{"compound": "tetragonal In2AuPtCa", "space_group": "P4/nmm, no. 129", "method": "r2SCAN", "nearest neighbours (Pt–In) [Å]": 2.61, "nearest neighbours (Au–In) [Å]": 2.75, "nearest neighbours (Ca–Pt) [Å]": 3.37}